Simulation summary

## CdThMo$_3$O$_{12}$ (cadmium thorium molybdenum oxide) (space group P6$_3$/m)
DFT-r2SCAN results
Bader volume averaged over Cd sites: 15.3 Å³
Bader volume averaged over Th sites: 16.5 Å³
Bader volume averaged over Mo sites: 11.2 Å³
Bader volume averaged over O sites: 16.5 Å³

## Ba$_2$CoInO$_5$ (barium cobalt indium oxide) (space group P2$_1$)
r2SCAN+U results
Bader volume averaged over Ba sites: 22.7 Å³
Bader volume averaged over Co sites: 10.0 Å³
Bader volume averaged over In sites: 12.4 Å³
Bader volume averaged over O sites: 14.8 Å³

## ErRh2Ge2 (space group I4/mmm)
DFT-r2SCAN results
Bader volume averaged over Er sites: 15.9 Å³
Bader volume averaged over Rh sites: 18.4 Å³
Bader volume averaged over Ge sites: 16.5 Å³

## LaCuGa$_3$ intermetallic (space group I$\bar{4}$m2)
DFT-r2SCAN results
Bader volume averaged over La sites: 22.5 Å³
Bader volume averaged over Cu sites: 16.6 Å³
Bader volume averaged over Ga sites: 18.7 Å³

## Y$_2$Co$_{15}$Cu$_2$ intermetallic (space group R$\bar{3}$m)
DFT-r2SCAN results
Bader volume averaged over Y sites: 14.2 Å³
Bader volume averaged over Co sites: 12.7 Å³
Bader volume averaged over Cu sites: 11.8 Å³

## Zr5Fe4Co (space group P4/mmm)
DFT-r2SCAN results
Bader volume averaged over Zr sites: 14.4 Å³
Bader volume averaged over Fe sites: 17.9 Å³
Bader volume averaged over Co sites: 18.2 Å³

## ZrCrMn intermetallic (space group Pm)
DFT-r2SCAN results
Bader volume averaged over Zr sites: 16.1 Å³
Bader volume averaged over Cr sites: 16.6 Å³
Bader volume averaged over Mn sites: 17.1 Å³

## La$_4$YIn$_5$ intermetallic (space group P4/mmm)
DFT-r2SCAN results
Bader volume averaged over La sites: 26.4 Å³
Bader volume averaged over Y sites: 18.6 Å³
Bader volume averaged over In sites: 35.3 Å³

## Cs$_2$ZrI$_6$ (cesium zirconium iodide) (space group Fm$\bar{3}$m)
r2SCAN+rVV10 results
Bader volume averaged over Cs sites: 40.2 Å³
Bader volume averaged over Zr sites: 14.1 Å³
Bader volume averaged over I sites: 49.3 Å³

## Ti$_4$InAlC$_2$ (titanium indium aluminum carbide) (space group P$\bar{6}$m2)
DFT-r2SCAN results
Bader volume averaged over Ti sites: 10.1 Å³
Bader volume averaged over In sites: 25.4 Å³
Bader volume averaged over Al sites: 22.9 Å³
Bader volume averaged over C sites: 13.3 Å³

## RbPtPb$_2$ intermetallic (space group Cmcm)
DFT-r2SCAN results
Bader volume averaged over Rb sites: 28.1 Å³
Bader volume averaged over Pt sites: 28.4 Å³
Bader volume averaged over Pb sites: 32.6 Å³

## La$_4$CoAl intermetallic (space group P2$_1$/m)
DFT-r2SCAN results
Bader volume averaged over La sites: 27.8 Å³
Bader volume averaged over Co sites: 24.4 Å³
Bader volume averaged over Al sites: 37.4 Å³

## MnSb$_4$Se$_7$ (space group Cm)
r2SCAN+rVV10 results
Bader volume averaged over Mn sites: 12.6 Å³
Bader volume averaged over Sb sites: 23.7 Å³
Bader volume averaged over Se sites: 30.8 Å³

## CsTl$_2$CaCl$_5$ (cesium thallium calcium chloride) (space group Immm)
r2SCAN+rVV10 results
Bader volume averaged over Cs sites: 40.3 Å³
Bader volume averaged over Tl sites: 33.0 Å³
Bader volume averaged over Ca sites: 12.4 Å³
Bader volume averaged over Cl sites: 33.6 Å³

## ThSb$_2$ (thorium antimonide) (space group P4/nmm)
r2SCAN+rVV10 results
Bader volume averaged over Th sites: 23.7 Å³
Bader volume averaged over Sb sites: 32.3 Å³

## La$_2$IrAgGe$_4$ (lanthanum iridium silver germanide) (space group Amm2)
DFT-r2SCAN results
Bader volume averaged over La sites: 22.7 Å³
Bader volume averaged over Ir sites: 23.0 Å³
Bader volume averaged over Ag sites: 20.4 Å³
Bader volume averaged over Ge sites: 21.0 Å³

## FrSb(PO$_4$)$_2$ (space group P$\bar{3}$)
DFT-r2SCAN results
Bader volume averaged over Fr sites: 42.2 Å³
Bader volume averaged over Sb sites: 8.4 Å³
Bader volume averaged over P sites: 2.9 Å³
Bader volume averaged over O sites: 16.2 Å³

## Ni$_8$In$_2$As (nickel indium arsenide) (space group P4/mmm)
DFT-r2SCAN results
Bader volume averaged over Ni sites: 12.1 Å³
Bader volume averaged over In sites: 14.3 Å³
Bader volume averaged over As sites: 14.7 Å³

## Ba$_2$YCu$_2$InO$_7$ (space group P4/mmm)
r2SCAN+U results
Bader volume averaged over Ba sites: 22.0 Å³
Bader volume averaged over Y sites: 11.7 Å³
Bader volume averaged over Cu sites: 10.0 Å³
Bader volume averaged over In sites: 15.7 Å³
Bader volume averaged over O sites: 13.3 Å³

## Ba2AgZn2 (space group Amm2)
DFT-r2SCAN results
Bader volume averaged over Ba sites: 30.4 Å³
Bader volume averaged over Ag sites: 30.7 Å³
Bader volume averaged over Zn sites: 31.9 Å³

## CaZnSnO$_4$ (calcium zinc tin oxide) (space group Imma)
DFT-r2SCAN results
Bader volume averaged over Ca sites: 13.5 Å³
Bader volume averaged over Zn sites: 9.7 Å³
Bader volume averaged over Sn sites: 10.2 Å³
Bader volume averaged over O sites: 14.8 Å³

## Ta$_4$RhSi (tantalum rhodium silicide) (space group P4/mcc)
DFT-r2SCAN results
Bader volume averaged over Ta sites: 16.2 Å³
Bader volume averaged over Rh sites: 17.9 Å³
Bader volume averaged over Si sites: 16.8 Å³

## TiNb$_6$Mo intermetallic (space group Cmmm)
DFT-r2SCAN results
Bader volume averaged over Ti sites: 11.8 Å³
Bader volume averaged over Nb sites: 18.1 Å³
Bader volume averaged over Mo sites: 20.3 Å³

## SrMg$_3$Cl$_8$ (strontium magnesium chloride) (space group R$\bar{3}$m)
r2SCAN+rVV10 results
Bader volume averaged over Sr sites: 19.5 Å³
Bader volume averaged over Mg sites: 5.5 Å³
Bader volume averaged over Cl sites: 32.3 Å³